BaGaGeH (P3m1) (at 600 K) was studied in r²SCAN, where its lattice thermal conductivity κL equals 3.4 W/m·K, its lattice contribution to thermal conductivity in the isotopically pure limit equals 3.4 W/m·K, its lattice thermal conductivity at a grain size of 100 nm equals 2.8 W/m·K, its phonon thermal diffusivity equals 1.9 mm²/s and its constant-volume heat capacity equals 1.75 MJ/(m³ K).

Within r2SCAN+rVV10 with HSE06 band edges, a film of tetragonal LaOF(001) on cuprite Cu₂O(110), lattice match 2 is found to have a valence band offset Ev(LaOF) − Ev(Cu₂O) of -2.40 eV and a conduction band offset Ec(LaOF) − Ec(Cu₂O) of 2.04 eV.

Within r2SCAN + SOC, tetragonal YMnGe (P4/nmm, no. 129) is found to have a magnetocrystalline anisotropy energy per unit volume of 0.54 MJ/m³ and a magnetic anisotropy ΔE of 0.20 meV per magnetic atom.

monoclinic C₃IN (P2₁/m, no. 11) was studied in HSE06+BSE, where its binding energy of the lowest Q = 0 exciton equals 1.985 eV.